| formula | space group | theory | remark | result |
|---|---|---|---|---|
| Ti2AlAgO6 | P4/mmm, #123 | LDA | - | unit cell volume (10 atoms) 106.5 Å³; volume per atom 10.65 Å³ |
| BaRbSb | P6_3/mmc, #194 | r2SCAN+rVV10 | - | unit cell volume (6 atoms) 237.5 Å³ |
| Cd2NaCsSb2 | C2/m, #12 | SevenNet-0 (machine-learned potential) | - | unit cell volume 419.6 Å³; number of formula units Z 2; volume per atom 34.96 Å³ |
| PdNi3 | Fmmm, #69 | r2SCAN+rVV10 | - | unit cell volume (16 atoms) 185.7 Å³ |
| InGaP2 | P3m1 | PET-OMat-S (machine-learned potential) | - | unit cell volume 94.59 Å³; number of formula units Z 1 |
| La2O2ClBr | P4mm, #99 | HSE06 | - | unit cell volume 124.3 Å³; number of formula units Z 1 |
| La2Ru3Fe | R-3m | r²SCAN | doubtful | unit cell volume (hexagonal axes, 18 atoms) 335.5 Å³; volume per atom 18.64 Å³ |
| NiNb2 | C2/m, #12 | r2SCAN+rVV10 | - | unit cell volume (6 atoms) 91.53 Å³; volume per atom 15.25 Å³ |
| K2TlPBr6 | R-3 | r²SCAN | - | unit cell volume (hexagonal axes) 1088 Å³; number of atoms in the cell 30; volume per atom 36.27 Å³ |
| InPd2U2 | P4/mbm, #127 | PET-OMat-S (machine-learned potential) | doubtful: it relaxed to a cell whose proportions differ from the given one's by over 8% | unit cell volume (Z = 2) 222.5 Å³ |
| ZrHfCN | R3m, #160 | r²SCAN | - | unit cell volume (hexagonal axes, Z = 3) 147.4 Å³ |
| SnZrAg2Y2S8 | C2/m, #12 | PBEsol | - | unit cell volume 642.3 Å³; number of atoms in the cell 28 |
| MoBr4 | C2/m | vdW-DF | - | unit cell volume 611.9 Å³; number of formula units Z 4; volume per atom 30.60 Å³ |
| ZnCd3S2Te2 | R3m, #160 | r²SCAN | - | unit cell volume (hexagonal axes) 682.9 Å³; number of formula units Z 3 |
| ordered Zr0.5Ti0.5N | R-3m, #166 | PET-OMat-S (machine-learned potential) | - | unit cell volume (hexagonal axes) 130.8 Å³; number of atoms in the cell 12 |
| In3La | Pm-3m, #221 | r²SCAN | - | unit cell volume (4 atoms) 108.3 Å³; volume per atom 27.06 Å³ |
| fluorite-type LuH2 | - | PBEsol | - | unit cell volume 121.9 Å³; number of atoms in the cell 12; volume per atom 10.16 Å³ |
| Hf2Ni3 | Cmce | r2SCAN+rVV10 | - | unit cell volume (Z = 4) 293.2 Å³; volume per atom 14.66 Å³ |
| fcc Ir | Fm-3m | optB88-vdW | - | unit cell volume (4 atoms) 58.56 Å³ |
| CdSb-type ZnAs | - | vdW-DF-cx | - | unit cell volume 307.2 Å³; number of atoms in the cell 16; volume per atom 19.20 Å³ |
| Cu2Sc2Ba3O5Te2 | I4/mmm, #139 | PBEsol | - | unit cell volume 504.0 Å³; number of formula units Z 2 |
| PrKSiSe4 | P2_1, #4 | r²SCAN | - | unit cell volume (14 atoms) 412.9 Å³ |
| KF2H | R-3m, #166 | PBEsol | - | unit cell volume (hexagonal axes) 203.5 Å³; number of formula units Z 3 |
| Ge2SbS3 | P2_1/m, #11 | rVV10 | - | unit cell volume 300.6 Å³; number of formula units Z 2; volume per atom 25.05 Å³ |